Computed values

A neutral Co monovacancy (V_Co) in Sc₃Co₂Ge₃ in Cmcm, no. 63 (under cobalt-rich conditions) was studied in DFT (r2SCAN), where its unrelaxed formation energy E_f equals 1.17 eV and its total magnetic moment change ΔM equals 1.3 μB.

Within r2SCAN+U, TlFeP₃O₉ in P1, no. 1 is found to have a m*_DOS (electrons) of 6.9 m_e, an effective density of states in the conduction band at 300 K of 4.6e+20 cm^-3, a ΔE to next CB (same spin) of 0.07 eV, a valence-band density-of-states effective mass of 26 m_e, an effective density of states in the valence band at 300 K of 3.2e+21 cm^-3 and a valence-band separation E_v1 − E_v2 within the VBM spin channel of 1.64 eV.

Within DFT (r2SCAN), K2Mg(H2P2O7)2·2H2O in P-1 is found to have a shear modulus μ of 13.7 GPa, a modulus of elasticity of 34.6 GPa, a lateral contraction ratio ν of 0.26, a theoretical density of 2.28 g/cm3, a bulk modulus of elasticity of 22.8 GPa and an A_U of 1.8. In the lab, KMg0.5(H2P2O7)(H2O) (alloy, triclinic, P-1) shows a density of 2.257 g/cm³ (X-ray density).

Cu7Si2 in P-3m1 was studied in HSEsol, where its computed electronic band gap equals 0.00 eV.

The vacancy–Si complex (V_O–Si_Ge) in alpha-quartz germanium(IV) oxide was studied in hybrid DFT (HSE06), where its pair binding energy (energy cost of separating the pair) for (Si_Ge-V_O)⁰ from Si_Ge⁰ + V_O⁰ equals -1.02 eV.

wurtzite gallium monoarsenide in P6₃mc, no. 186 was studied in DFT (r2SCAN), where its CBM shift per unit temperature at 300 K excluding lattice expansion equals -0.12 meV/K, its ZPR_c at fixed lattice constants equals -13 meV and its fixed-lattice ΔE_CBM(300 K) equals -40 meV.

ZrVGa in I4/mmm, no. 139 (at the lattice parameters of ZrVSn) was studied in DFT-PBEsol, where its frequency of the lowest Γ-point optical mode (negative values denote imaginary frequencies) equals 92.19 cm^-1.

Within DFT (LDA), palladium disulfide (PdS₂) in Pnnm, no. 58 (+3.6% (100) biaxial strain) is found to have a N(E) within ~0.2 eV of E_F of 0.559 states/eV per atom.